Computed values

compound; symmetry; theory; result
ThHfTa₂N₆; No. 26; r²SCAN; unit-cell volume (20 atoms) 246.0 Å³
copper(II) metaarsenite; No. 135; LDA; "cell volume V 391.4 Å³; number of atoms in the cell 28; volume per atom 13.98 Å³"
zirconium silicate; No. 166; MACE-MPA-0 (machine-learned potential); volume of the unit cell (hexagonal axes, 18 atoms) 174.3 Å³
stannite silver zinc tin sulfide; -; vdW-DF-C09; "volume of the unit cell 365.1 Å³; number of formula units Z 2"
KLiNb₂O₄; No. 164; r2SCAN+rVV10; "conventional cell volume 87.52 Å³; number of formula units Z 1; volume per atom 10.94 Å³"
SiGe3; P-4m2; Tersoff (force field); "cell volume 87.74 Å³; number of atoms in the cell 4"
ScZr₃; No. 187; HISS+SOC; unit cell volume (4 atoms) 96.36 Å³
K₂Sn₂S₅; No. 15; rVV10; "unit cell volume 968.4 Å³; number of atoms in the cell 36"